Calculated properties

According to r²SCAN, LaRhH6 [R-3m] has a conventional cell volume (hexagonal axes) of 222.5 Å³, a number of formula units Z of 3 and a volume per atom of 9.273 Å³.
At the r²SCAN level, NaBe2(BO3)F2 [P21] shows a conventional cell volume (18 atoms) of 182.7 Å³ and a volume per atom of 10.15 Å³.
According to r²SCAN, Ti2As [I4/mmm] has a conventional cell volume (12 atoms) of 190.8 Å³ and a volume per atom of 15.90 Å³.
At the r²SCAN level, BaCaSn3 [Cmcm] shows a conventional cell volume of 683.8 Å³, a number of atoms in the cell of 20 and a volume per atom of 34.19 Å³.
According to GGA-PBEsol, Y5CN4 [R-3m] has a conventional cell volume (hexagonal axes, 30 atoms) of 439.1 Å³.
At the MACE-MPA-0 (machine-learned potential) level, La8N4S3Se3 [Pm] shows a conventional cell volume of 462.2 Å³, a number of atoms in the cell of 18 and a volume per atom of 25.68 Å³.
At the MACE-MPA-0 (machine-learned potential) level, CaMgTi2P4 [P4/mmm] shows a conventional cell volume of 144.2 Å³ and a number of formula units Z of 1.
At the HSE level, CsLaTh2O6 [P21/m] shows a conventional cell volume (20 atoms) of 347.8 Å³ and a volume per atom of 17.39 Å³.
According to GGA-PBEsol, TaNbP2 [P-6] has a conventional cell volume of 211.6 Å³ and a number of formula units Z of 3.
According to r2SCAN+rVV10, CuCNO [Cmcm] has a conventional cell volume of 198.6 Å³ and a number of formula units Z of 4.
At the r2SCAN+rVV10 level, Au8Sn [I4/mmm] shows a conventional cell volume (18 atoms) of 320.1 Å³.
At the rev-vdW-DF2 level, ZrW2MoSe3S5 [Pm] shows a conventional cell volume of 238.4 Å³ and a number of formula units Z of 1.